| formula | space group | case | functional | remark | result | measured |
|---|---|---|---|---|---|---|
| monoclinic Co2RuFeY4 | Pm | biaxial ε∥ = +0.75%, (010) plane | PBEsol+DMFT | - | γ 53.472 mJ/(mol K²) | - |
| monoclinic GeSnO4 | P2/c | - | PBEsol | - | lowest zone-center optical phonon frequency (negative if imaginary) 147.3 cm^-1; mean coefficient of linear thermal expansion at T = 300 K 4.948 ppm/K; Grüneisen γ(300 K) 1.085; Cp at 300 K 109.20 J/(mol K); standard entropy at 298.15 K 95.94 J/(mol K) | - |
| 3R-NbS2 | - | - | r2SCAN+rVV10 | - | Cv(50 K) 9.9 J/(mol K); Cv(100 K) 30.6 J/(mol K); Cv(200 K) 56.4 J/(mol K); Cv(298 K) 65.4 J/(mol K); Cv(600 K) 72.3 J/(mol K); Cv(1000 K) 73.8 J/(mol K) | - |
| rhombohedral Cu2PtBa | R3m | - | r2SCAN | - | E_above_hull 80 meV per atom; cohesive energy 4.24 eV/atom; electronic density of states at the Fermi level N(EF) 0.46 per eV per atom; Sommerfeld parameter γ from the bare DOS at EF 4.32 mJ/(mol K²); density ρ 8.55 g/cm³; ΔEf with SOC -0.350 eV/atom | - |
| monoclinic Zn6NbZrY4 | C2/m | - | PBEsol+DMFT | - | γ 26.63 mJ/(mol K²) | - |
| orthorhombic OsSc3C3 | Cmcm | - | r2SCAN | - | E_above_hull 7 meV per atom; cohesive energy 6.72 eV/atom; electronic density of states at the Fermi level N(EF) 0.53 per eV per atom; Sommerfeld parameter γ from the bare DOS at EF 8.82 mJ/(mol K²); density ρ 6.30 g/cm³; ΔEf with SOC -0.571 eV/atom | - |
| CaIn8Bi6 | R-3 | - | r2SCAN+rVV10 | - | E_above_hull 69 meV per atom; cohesive energy 2.67 eV/atom; electronic density of states at the Fermi level N(EF) 0.40 per eV per atom; Sommerfeld parameter γ from the bare DOS at EF 14.2 mJ/(mol K²); density ρ 7.62 g/cm³; ΔEf with SOC -0.074 eV/atom | - |
| tetragonal InMg2SrGe | I4mm | - | r2SCAN | - | E_above_hull 14 meV per atom; cohesive energy 2.77 eV/atom; electronic density of states at the Fermi level N(EF) 0.24 per eV per atom; Sommerfeld parameter γ from the bare DOS at EF 2.80 mJ/(mol K²); density ρ 4.21 g/cm³ | - |
| Ni3Al with Pt on 6 of 15 Ni sites | - | - | r2SCAN | - | relative formation volume ΔVf/V_elements -5.33 %; energy of formation ΔEf -0.610 eV/atom; energy relative to competing phases -0.029 eV/atom | - |
| amorphous Mo77Si23 | - | - | r2SCAN | a learned potential made the glass | density of states N(EF) 0.67 per eV per atom; γ_band 1.9 ×10⁻⁴ k_B/K per atom | - |
| tetragonal CoTa2 | I4/mcm | uniaxial strain ∥ [001]: -1.6% | PBEsol+DMFT | - | γ 5.670 mJ/(mol K²) | - |
| orthorhombic InAu2Ba2 | Cmmm | - | r2SCAN | - | E_above_hull 30 meV per atom; cohesive energy 3.39 eV/atom; electronic density of states at the Fermi level N(EF) 0.63 per eV per atom; Sommerfeld parameter γ from the bare DOS at EF 7.40 mJ/(mol K²); density ρ 8.19 g/cm³; ΔEf with SOC -0.718 eV/atom | - |
| monoclinic Mn8NbZr3 | Cm | - | r2SCAN | - | E_above_hull 34 meV per atom; cohesive energy 4.21 eV/atom; electronic density of states at the Fermi level N(EF) 0.74 per eV per atom; Sommerfeld parameter γ from the bare DOS at EF 20.8 mJ/(mol K²); density ρ 6.92 g/cm³ | - |
| rhombohedral RuLiF6 | R-3 | - | harmonic phonons (r2SCAN, with PBEsol+U's Born charges) | - | ω_upper/ω_lower of the lowest phonon gap (r2SCAN, 1 if none) 1.44; phonon zero-point energy computed with the r2SCAN functional 59.0 meV per atom; vibrational entropy S_vib at 298 K (r2SCAN) 184.8 J/(mol K); isochoric heat capacity at 298 K from r2SCAN harmonic lattice dynamics 159.2 J/(mol K) | - |
| tetragonal Rh2Li2P | P4/mbm | - | r2SCAN | - | E_above_hull 0.0 meV per atom; cohesive energy 4.13 eV/atom; electronic density of states at the Fermi level N(EF) 0.27 per eV per atom; Sommerfeld parameter γ from the bare DOS at EF 3.15 mJ/(mol K²); density ρ 5.69 g/cm³ | - |
| orthorhombic Sn2GeTe3 | Immm | - | r2SCAN+rVV10 | - | E_above_hull 29 meV per atom; cohesive energy 3.27 eV/atom; electronic density of states at the Fermi level N(EF) 0.005 per eV per atom; Sommerfeld parameter γ from the bare DOS at EF 0.072 mJ/(mol K²); density ρ 6.42 g/cm³; ΔEf with SOC -0.172 eV/atom | - |
| La3Ni | P21/m | - | r2SCAN | - | E_above_hull 28 meV per atom; cohesive energy 4.25 eV/atom; electronic density of states at the Fermi level N(EF) 1.11 per eV per atom; Sommerfeld parameter γ from the bare DOS at EF 10.52 mJ/(mol K²); density ρ 6.36 g/cm³ | - |
| Tb3ReO7 | Amm2 | - | r2SCAN | - | vibrational entropy at 50 K 21 J/(mol K); vibrational entropy at 100 K 70 J/(mol K); vibrational entropy at 200 K 166 J/(mol K); vibrational entropy at 298 K 245 J/(mol K); vibrational entropy at 600 K 414 J/(mol K); vibrational entropy at 1000 K 548 J/(mol K) | - |
| orthorhombic La7C2Bi3 | Cmmm | - | r2SCAN+rVV10 | - | E_above_hull 30 meV per atom; cohesive energy 5.14 eV/atom; electronic density of states at the Fermi level N(EF) 0.60 per eV per atom; Sommerfeld parameter γ from the bare DOS at EF 16.9 mJ/(mol K²); density ρ 7.77 g/cm³; ΔEf with SOC -0.737 eV/atom | - |
| rhombohedral RuLa2Si | R3m | - | PBEsol+DMFT | - | γ 7.904 mJ/(mol K²) | - |
| orthorhombic AlCo2Gd2 | Immm | - | r2SCAN | - | E_above_hull 32 meV per atom; cohesive energy 4.45 eV/atom; electronic density of states at the Fermi level N(EF) 0.76 per eV per atom; Sommerfeld parameter γ from the bare DOS at EF 8.90 mJ/(mol K²); density ρ 7.94 g/cm³ | - |
| monoclinic Cr2Sb3 | C2/m | - | r2SCAN | - | E_above_hull 115 meV per atom; cohesive energy 2.93 eV/atom; electronic density of states at the Fermi level N(EF) 0.35 per eV per atom; Sommerfeld parameter γ from the bare DOS at EF 4.10 mJ/(mol K²); density ρ 6.72 g/cm³; ΔEf with SOC -0.003 eV/atom | - |
| InSe | Pnnm | - | PET-OMAD-S (machine-learned potential) | - | lowest zone-center optical phonon frequency (negative if imaginary) 32.34 cm^-1; mean coefficient of linear thermal expansion at T = 300 K 2.920 ppm/K; Grüneisen γ(300 K) 0.122; Cp at 300 K 48.28 J/(mol K); standard entropy at 298.15 K 85.58 J/(mol K) | InSe (phase not stated): linear thermal expansion coefficient 16 10⁻⁶/K (in the basal plane, 300 K), heat capacity 49.8 J/(mol K) (powder, 298.15 K, average of two measurements); InSe (rhombohedral, R3m): standard entropy 81.6 J/(mol K) (298 K) |
| monoclinic IrMg3Ca | P21/m | - | r2SCAN | - | E_above_hull 98 meV per atom; cohesive energy 3.10 eV/atom; electronic density of states at the Fermi level N(EF) 0.38 per eV per atom; Sommerfeld parameter γ from the bare DOS at EF 4.55 mJ/(mol K²); density ρ 4.47 g/cm³; ΔEf with SOC -0.218 eV/atom | - |